Simulation summary

We ran r2SCAN on barium palladium zinc silicide (Ba2PdZn4Si3) [#115] and found that its CIELAB lightness is 78, its CIE a* is -2, its b* is -2 and its chroma C* is 3.
We ran r2SCAN on silver gold telluride (AgAuTe) [#216] and found that its CIELAB lightness is 67, its CIE a* is 0.00, its b* is -5 and its chroma C* is 5.
We ran r2SCAN on ordered CoGa0.5Al0.5 [#123] and found that its CIELAB lightness is 74.
We ran r2SCAN on Sr3Zn2Ge4 [C2/m] and found that its CIELAB lightness is 72, its CIE a* is -3, its b* is -1 and its chroma C* is 3.
When yttrium aluminum sulfide (Y5AlS4) [#87] is calculated with r2SCAN, the CIELAB lightness is 69, the CIE a* is 3, the b* is 6 and the chroma C* is 7.
We ran r2SCAN on CaNiGa4 [Cmcm] and found that its CIELAB lightness is 85, its CIE a* is 0.00, its b* is 4 and its chroma C* is 4.
We ran r2SCAN on CoPtSn4 [R-3m] and found that its CIELAB lightness is 78, its CIE a* is 4, its b* is 2 and its chroma C* is 5.
We ran r2SCAN on Ni5GaSi [P4/mmm] and found that its CIELAB lightness is 83, its CIE a* is 0.00, its b* is 9 and its chroma C* is 9.
When Y2ScPd5Al2 intermetallic [#127] is calculated with r2SCAN, the CIELAB lightness is 74, the CIE a* is 4, the b* is 20 and the chroma C* is 20.
We ran r2SCAN on HfSb2 (hafnium diantimonide) [#58] and found that its CIELAB lightness is 77, its CIE a* is 1, its b* is 0.00 and its chroma C* is 1.
When LaMgNiAl intermetallic [#38] is calculated with r2SCAN, the CIELAB lightness is 81, the CIE a* is -1, the b* is 0.00 and the chroma C* is 1.
When lithium cerium copper phosphide (LiCeCu2P2) [#164] is calculated with r2SCAN, the CIELAB lightness is 73, the CIE a* is 0.00, the b* is 6 and the chroma C* is 6.
We ran r2SCAN on Ca3Zn9Al2 intermetallic [#71] and found that its CIELAB lightness is 85, its CIE a* is 2, its b* is 0.00 and its chroma C* is 2.
We ran r2SCAN on Zr8C4O3 [#12] and found that its CIELAB lightness is 80, its CIE a* is -2, its b* is 17 and its chroma C* is 17.
We ran r2SCAN on magnesium iridium silicide (Mg5Ir6Si) [#71] and found that its CIELAB lightness is 76, its CIE a* is -4, its b* is 1 and its chroma C* is 4.
When Hf2TiRu [P4/mmm] is calculated with r2SCAN, the CIELAB lightness is 75, the CIE a* is 2, the b* is 6 and the chroma C* is 7.
We ran r2SCAN on PtZn2Ga8 intermetallic [#12] and found that its CIELAB lightness is 87, its CIE a* is 0.00, its b* is 0.00 and its chroma C* is 0.00.
When titanium nickel palladium phosphide (Ti3Ni2Pd2P4) [#6] is calculated with r2SCAN, the CIELAB lightness is 77, the CIE a* is 0.00, the b* is 1 and the chroma C* is 1.
When PdPt3Cu2 intermetallic [#164] is calculated with r2SCAN, the CIELAB lightness is 86, the CIE a* is 1, the b* is 4 and the chroma C* is 4.
When Y3Zn2Ga7 intermetallic [#65] is calculated with r2SCAN, the CIELAB lightness is 81, the CIE a* is 0.00, the b* is 1 and the chroma C* is 1.
When cesium cobalt osmium phosphide (CsCoOsP2) [#119] is calculated with r2SCAN, the CIELAB lightness is 72, the CIE a* is -5, the b* is 4 and the chroma C* is 6.
When calcium nickel arsenide (CaNi2As2) [#164] is calculated with r2SCAN, the CIELAB lightness is 79, the CIE a* is -4, the b* is 22 and the chroma C* is 22.
When ZrCuIn2 intermetallic [#123] is calculated with r2SCAN, the CIELAB lightness is 76, the CIE a* is -4, the b* is 0.00 and the chroma C* is 4.
When LaPdAuZn [R3m] is calculated with r2SCAN, the CIELAB lightness is 78, the CIE a* is 10, the b* is 7 and the chroma C* is 12.